DFT results

hybrid DFT (HSE06) run on Ag5Al in P4/mmm, +0.75% uniaxial strain along [100] finished: softest optical mode frequency at q = 0 (negative if unstable) = 56.96 cm-1